DFT results

r2SCAN + SOC predicts that HoCuGe in P63/mmc (remark: The undoped crystal's own electrons and holes change the coefficient by 10 μV/K or more up to 10²¹ per cm³ at 300 K, up to 10²¹ at 600 K and up to 10²¹ at 900 K, and the second set's often at heavier doping and lower temperature too. Those values, of which some even have their sign reversed, hang on the overlap, and on giving electrons and holes the same relaxation time. r2SCAN can close a real gap. In the DFT code and without spin-orbit coupling, HSE06 gives these bands no gap) has an intrinsic Seebeck coefficient at room temperature of -13 μV K⁻¹, an intrinsic Seebeck coefficient at 600 K of -25 μV K⁻¹ and an intrinsic Seebeck coefficient at 900 K of -33 μV K⁻¹.